| Formula | Symmetry | System | Theory | Remark | γ_surf [J m-2] |
|---|---|---|---|---|---|
| Sn2Ca6ON (2 1 0) surface | Fm-3m | - | r2SCAN | - | 1.1 |
| Ga2NP (11-20) surface | P3m1 | slab thickness = 3.5 Å | r2SCAN | doubtful: it includes the strain energy of another functional's geometry | 0.4 |
| OsWB4 (10-10) surface | P-6m2 | - | r2SCAN | - | 2.9 |
| TcWZr2 (3 1 1) surface | Fm-3m | - | r2SCAN+rVV10 | - | 2.2 |
| YSc2N3 | Immm | (001) surface, 14.7 Å film | PET-OMat-S (machine-learned potential) | - | 2.8 |
| NiSrSi3 (1 1 0) surface | I4mm | spin-paired calculation | r2SCAN | - | 1.0 |
| ordered PbS0.4Se0.6 (1 0 0) surface | I4/mmm | slab thickness = 6.4 Å | PBE | doubtful: it includes the strain energy of another functional's geometry | 0.5 |
| Lu2CdSe4 | P2/c | (010) surface | r2SCAN+rVV10 | - | 0.3 |
| WCo | P-6m2 | (11-20) surface, 5.4 Å film | PBE | - | 2.6 |
| PdNiSi2 | Pmn21 | (010) surface, 16.1 Å film | WC | doubtful: it includes the strain energy of another functional's geometry | 2.0 |
| orthorhombic dicobalt phosphide (0 0 1) surface | - | slab thickness = 13.1 Å | PBE | doubtful: it includes the strain energy of another functional's geometry | 1.9 |
| B2 PdZr (2 1 0) surface | - | - | r2SCAN+rVV10 | - | 2.0 |